Calculated properties

Mg2NbVO6 (space group R3); r2SCAN+U; total magnetic moment 0.00 μB per formula unit
PdSiTe2 (space group I-42d); r2SCAN; total spin moment 0.00 μB/formula unit
Ba2NbO4 (space group I4/mmm); r2SCAN; magnetic moment 0.00 μB per formula unit
Sr3Ca3P4 (space group R32); LAK; magnetic moment 0.00 μB per formula unit
NbVS4 (space group Pm); r2SCAN+rVV10; total spin moment 0.00 μB/formula unit
Pb2HgO2(SO4) (space group P-1); r2SCAN; M_tot per f.u. 0.00 μ_B
MoVSe2Te2 (space group P3m1); LDA+SOC (remark: another spin order may be lower); net moment 0.78 μB/formula unit
CrSI (space group Pmmn); r2SCAN (remark: the magnetic order is undecided); net magnetic moment 3.0 μB/formula unit
LiBePO2F4 (space group Fdd2); r2SCAN0; magnetic moment 0.00 μB/formula unit
MnGeTeO6 (space group P6_322); r2SCAN+U+rVV10; magnetic moment 0.00 μB/formula unit
Lu6Zr13N20 (space group I4/m); r2SCAN; magnetic moment per formula unit 0.00 μB
AgAuSc2O4 (space group R-3m); r2SCAN+rVV10; M_tot per f.u. 0.00 μ_B
AcAl2N3 (space group Cmc2_1); r2SCAN; magnetic moment per formula unit 0.00 μB
MgPbMn2Te4 (space group R3m); r2SCAN (remark: not the ground state); total magnetic moment 10.0 μB per formula unit
Ta3N4 (space group I-43d); r2SCAN; total magnetic moment 0.00 μB/formula unit
Cs2AuCl4 (space group Cmmm); HSEsol; total moment μ_tot 0.00 μB per formula unit